Calculated properties

TiWB [Cmcm] by Eliashberg theory (on r²SCAN's linear response, with PBEsol's spin-orbit correction) → r2SCAN electronic specific heat coefficient γ, including any spin-orbit correction 4.29 mJ/(mol K²), anisotropic Migdal–Eliashberg critical temperature T_c (r²SCAN, SOC-corrected where applicable) 0.0 K, electron-phonon coupling strength 0.30, superconducting critical temperature T_c (isotropic Migdal–Eliashberg, r2SCAN, with any spin–orbit coupling correction) 0.0 K, λ⟨ω²⟩ (r2SCAN, with any SOC correction) 369 meV², logarithmic average phonon frequency ω_log 25.9 meV